DFT results

## Fm-3m CoSi2(110) on P6/mmm Li3N(10-10)
r2SCAN+rVV10 with HSE06 band edges results
remark: this method failed a lab check: a barrier's change between two metals on one substrate
electron barrier: 1.49 eV
hole barrier: 0.51 eV

## cubic AuF₆Sb (Fm-3m, cubic), holes in the valence band
HSE06 + spin-orbit coupling results
highest power factor over relaxation time (300 K): 27 ×10¹⁰ W/(m K² s)
highest power factor over relaxation time (600 K): 30 ×10¹⁰ W/(m K² s)
highest power factor over relaxation time (900 K): 28 ×10¹⁰ W/(m K² s)

## monoclinic Ba₂GeP₂(001) surface (P2₁/c, monoclinic), Ge-terminated, with Ba beneath, from the bulk band edges
HSE06 results
surface electron affinity: 2.31 eV

## orthorhombic Co₂Te (Cmcm, orthorhombic)
r2SCAN+rVV10 results
net moment: 1.04 μB/atom

## In4GaAs4Sb (R3m)
PET-OMat-S (machine-learned potential) results
lowest optical phonon at the zone centre (negative if imaginary): 26.39 cm⁻¹

## trigonal BiCaO₆Pu (P-31c, trigonal)
r2SCAN results
energy above hull: 83 meV/atom
cohesive energy: 5.01 eV/atom
density: 7.15 g/cm³
formation energy with spin-orbit coupling: -2.286 eV/atom

## tetragonal CaCdCs₂P₂ (P-4m2, tetragonal)
r2SCAN results
remark: doubtful
hole mass (harmonic mean over directions): 0.977 m_e

## Ba2GaSn2 (C2/m)
r2SCAN results
elastic constant (C44): 26.1 GPa
elastic constant (C55): 19.9 GPa
elastic constant (C66): 15.9 GPa
elastic constant (C15): -1.2 GPa
elastic constant (C25): 3.0 GPa
elastic constant (C35): -1.7 GPa

## TiVW2 (Fm-3m)
r2SCAN results
net moment: 0.00 μB/atom

## Al₀.₆₈₇₅In₀.₃₁₂₅As/Al₀.₃₁₂₅In₀.₆₈₇₅P heterojunction, strained to In₀.₃₁₂₅Ga₀.₆₈₇₅As (001)
HSE06 + spin-orbit coupling results
electron barrier from the first layer into the second: -0.103 eV
hole barrier from the first layer into the second: 0.253 eV
calculated first layer's gap: 1.888 eV
calculated second layer's gap: 2.039 eV

## orthorhombic F₂N₄Sr₅Ta (Amm2, orthorhombic)
r2SCAN results
field gradient Vzz (Ta): 1.05 ×10²¹ V/m²
field gradient's asymmetry (Ta): 0.60
quadrupole coupling size (Ta): 80.3 MHz
highest NQR line (Ta): 16.6 MHz
field gradient Vzz (F): -1.62 ×10²¹ V/m²
field gradient's asymmetry (F): 0.38

## rhombohedral CdHgI₂ (R3m, rhombohedral)
r2SCAN+rVV10 results
energy of formation: -0.45 eV/atom